First-principles data

Cmcm ZrSi2(010) with an Im-3m W(110) overlayer by r2SCAN+rVV10 → work of separation 5.00 J/m2, shortest interatomic distance across the interface 2.49 angstrom, contact potential across the interface -0.36 eV
P6_3/mmc Mg3BN3(10-10) with a P6_3/mmc Be(10-10) overlayer by r2SCAN+rVV10 (remark: this method failed a lab check: work of separation) → work of separation 1.36 J/m2
P2_12_12_1 BaSiO3(001) with an Im-3 IrAs3(110) overlayer by r2SCAN+rVV10 → work of separation 0.64 J/m2, shortest interatomic distance across the interface 2.03 angstrom, interface dipole potential 1.73 eV
Pnma Mg2SiO4(100) with a P6_3/m Ba4Ta2O9(10-12) overlayer by r2SCAN+rVV10 → work of separation 1.23 J/m2, shortest interatomic distance across the interface 1.89 angstrom, interface dipole potential -0.45 eV
Fdd2 Ba3P4(100) with a P-3m1 CaMg2N2(0001) overlayer by r2SCAN+rVV10 → work of separation 0.90 J/m2, shortest interatomic distance across the interface 1.84 angstrom, interface dipole potential -0.58 eV
Fm-3m MgO(100) with a P-3m1 TiS2(0001) overlayer by r2SCAN+rVV10 → work of separation 0.446 J/m2, shortest interatomic distance across the interface 2.87 angstrom, interface dipole potential 0.590 eV
C2/c ZrMo2O8(20-1) with a P-3m1 MgBr2(0001) overlayer by r2SCAN+rVV10 → work of separation 0.18 J/m2, shortest interatomic distance across the interface 3.04 angstrom, interface dipole potential -0.05 eV
Pm-3m TlCl(110) with an I4/mmm Ca4As2O(001) overlayer by r2SCAN+rVV10 → work of separation 0.954 J/m2, shortest interatomic distance across the interface 2.59 angstrom, interface dipole potential -1.05 eV
Fm-3m ZrO2(111) with a P6_3/mmc Ru(0001) overlayer by r2SCAN+rVV10 (remark: this method failed a lab check: work of separation) → work of separation 1.49 J/m2
Fm-3m Al(100) with a Cmcm VB(010) overlayer by r2SCAN+rVV10 → work of separation 3.72 J/m2, shortest interatomic distance across the interface 2.36 angstrom, contact potential across the interface -0.322 eV
I4/mmm Ca4As2O(001) on P4/nmm Bi2OS2(001) by r2SCAN+rVV10 → work of separation 0.53 J/m2, shortest interatomic distance across the interface 3.00 angstrom
Fm-3m GeTe(111) with a P4/nmm LaOF(101) overlayer by r2SCAN+rVV10 → work of separation 0.55 J/m2, shortest interatomic distance across the interface 1.96 angstrom, interface dipole potential -2.12 eV
P4mm BaTiO3(100) with a P6_3/mmc Na3P(0001) overlayer by r2SCAN+rVV10 → work of separation 1.37 J/m2, shortest interatomic distance across the interface 2.27 angstrom, interface dipole potential -1.79 eV
Fm-3m Na2O(110) with a P2_1/c Ba2TiO4(10-1) overlayer by r2SCAN+rVV10 → work of separation 0.908 J/m2, shortest interatomic distance across the interface 2.22 angstrom, interface dipole potential 0.638 eV
Pmmn Cu3Ge(001) with a Fm-3m CoSi2(111) overlayer by r2SCAN+rVV10 → work of separation 2.23 J/m2, shortest interatomic distance across the interface 2.24 angstrom, contact potential across the interface 0.521 eV
P-4m2 InGaP2(100) [zincblende (110)] with a C2/m Ga2O3(100) overlayer by r2SCAN+rVV10 → work of separation 0.505 J/m2, shortest interatomic distance across the interface 2.35 angstrom, interface dipole potential 0.323 eV
R-3c Zr3O(10-11) on Pnma GeSe(001) by r2SCAN+rVV10 (remark: this method failed a lab check: work of separation) → work of separation 2.91 J/m2
P4/mmm BaNb7O9(001) with a P4/mmm TiAlN2(001) [rock salt (100)] overlayer by r2SCAN+rVV10 → work of separation 3.07 J/m2, shortest interatomic distance across the interface 2.05 angstrom, contact potential across the interface -1.33 eV
R-3m KTbS2(10-14) with a Fm-3m Pt(110) overlayer by r2SCAN+rVV10 (remark: this method failed a lab check: work of separation) → work of separation 2.08 J/m2
Pm-3m BaNbO3(100) on P21/c HfO2(111) by r2SCAN+rVV10 (remark: this method failed a lab check: work of separation) → work of separation 1.27 J/m2
Fm-3m Cu(100) with a P6_3/mmc AlTi4N3(0001) overlayer, coincidence cell 2 by r2SCAN+rVV10 → work of separation 4.48 J/m2, shortest interatomic distance across the interface 2.52 angstrom, contact potential across the interface 0.316 eV
I-42d CuBSe2(110) with a P4/mbm Hf3Ge2(110) overlayer by r2SCAN+rVV10 (remark: this method failed a lab check: work of separation) → work of separation 2.43 J/m2
P-43m Cu3TaTe4(110) with a Fm-3m Mg2Sn(110) overlayer by r2SCAN+rVV10 → work of separation 0.73 J/m2, shortest interatomic distance across the interface 2.50 angstrom, interface dipole potential 0.23 eV
Fm-3m Cs2PbCl6(100) with an I4/mmm MoSi2(001) overlayer by r2SCAN+rVV10 (remark: this method failed a lab check: work of separation) → work of separation 0.436 J/m2